Computed values

Ama2 Sr2GeSe4(100) on Cmcm Ta3N5(001), fit 2 by r2SCAN+rVV10 -> work of separation 0.909 J/m^2, shortest nearest-neighbour distance across the interface 2.60 Å, interfacial dipole -0.643 eV